AlSc2N3 (space group Immm); MACE-MPA-0 (machine-learned potential); unit cell volume (12 atoms): 126.1 Å³; volume per atom: 10.51 Å³
GeSiO4 (space group Cmmm); PET-OMAD-S (machine-learned potential); volume of the conventional unit cell: 103.4 Å³; number of formula units Z: 2; volume per atom: 8.615 Å³
Ti2Ru (space group P4/mmm); r2SCAN meta-GGA; volume of the conventional unit cell: 91.76 Å³; number of formula units Z: 2
Sc3CoAg2 (space group Cmmm); HISS; unit cell volume (Z = 4): 442.5 Å³
Al3Sb2As (space group I-4m2); PET-MAD-S 1.6 (machine-learned potential); cell volume V (Z = 2): 326.9 Å³
ZnGa2HfS6 (space group P-1); r2SCAN+rVV10; unit cell volume (Z = 8): 1671 Å³
Sr2SbF (space group P4/mmm); RPBE; unit-cell volume (4 atoms): 123.4 Å³; volume per atom: 30.85 Å³
TiZn5 (space group P2/m); HISS; volume of the conventional unit cell (Z = 1): 88.58 Å³
Zr2BS (space group R-3m); r2SCAN meta-GGA; conventional cell volume (hexagonal axes, Z = 3): 197.8 Å³; volume per atom: 16.48 Å³
gamma-tellurium(IV) oxide; r2SCAN+D4; unit cell volume (12 atoms): 184.3 Å³; volume per atom: 15.36 Å³
SrAuSi3 (space group I4mm); DFT (PBEsol); volume of the unit cell: 190.1 Å³; number of atoms in the cell: 10
Na2La2Cr3O10 (space group Immm); PBE+U; volume of the unit cell (Z = 2): 410.7 Å³; volume per atom: 12.08 Å³
ZnAuAg2 (space group Pmm2); PET-OMat-S (machine-learned potential); unit cell volume: 68.46 Å³; number of atoms in the cell: 4
Na3C2As (space group P-3m1); r2SCAN meta-GGA; unit cell volume: 926.4 Å³; number of atoms in the cell: 48
WSTe (space group R3m); SevenNet-0+D3(BJ) (machine-learned potential); unit cell volume (hexagonal axes, 18 atoms): 362.8 Å³; volume per atom: 20.16 Å³
TaFePd6 (space group P4/mmm); r2SCAN meta-GGA; unit cell volume (8 atoms): 118.5 Å³
La2Pt6Al (space group P-3m1); r2SCAN meta-GGA; unit-cell volume (Z = 1): 171.1 Å³; volume per atom: 19.01 Å³
PbZn5S6 (space group P3m1); DFT (PBEsol); volume of the conventional unit cell (Z = 1): 253.1 Å³; volume per atom: 21.09 Å³
Ag2TeO3 (space group C2/m); DFT (PBEsol); unit cell volume: 440.0 Å³; number of formula units Z: 4
zincblende hafnium(IV) carbide; DFT (PBE); unit cell volume: 128.2 Å³; number of atoms in the cell: 8; volume per atom: 16.02 Å³
In2N (space group R-3m); r2SCAN+SOC; volume of the unit cell (hexagonal axes): 311.2 Å³; number of formula units Z: 6; volume per atom: 17.29 Å³
zirconium(IV) carbide (ZrC) (space group P63/mmc); r2SCAN meta-GGA; cell volume V (4 atoms): 52.16 Å³
HfSnS2Se2 (space group Cm); HSE06+D3(BJ); volume of the unit cell: 277.9 Å³; number of atoms in the cell: 12; volume per atom: 23.16 Å³
In5GaAl2N4P4 (space group Pm); DFT (PBEsol); volume of the unit cell: 291.9 Å³; number of atoms in the cell: 16
HfSnS3 (space group Pnma); r2SCAN+rVV10; unit cell volume: 473.6 Å³; number of atoms in the cell: 20
La3ZnCd2Ga9 (space group F222); BEEF-vdW; unit cell volume: 1307 Å³; number of formula units Z: 4
SiGe (space group Pmma); DFT (PBEsol); conventional cell volume: 85.78 Å³; number of formula units Z: 2
TaNb2Ag6In3 (space group Cmmm); BEEF-vdW; volume of the unit cell: 468.1 Å³; number of formula units Z: 2
TiAlCoCu2 (space group Cmcm); r2SCAN meta-GGA; unit cell volume: 250.9 Å³; number of atoms in the cell: 20
Ta2Cr3 (space group I4/mmm); r2SCAN meta-GGA; volume of the unit cell: 139.8 Å³; number of formula units Z: 2; volume per atom: 13.98 Å³
beryllium polonide (BePo) (space group P63mc); r2SCAN meta-GGA; unit cell volume: 101.1 Å³; number of atoms in the cell: 4
ScAl3 (space group R-3m); r2SCAN meta-GGA; conventional cell volume (hexagonal axes, 36 atoms): 616.7 Å³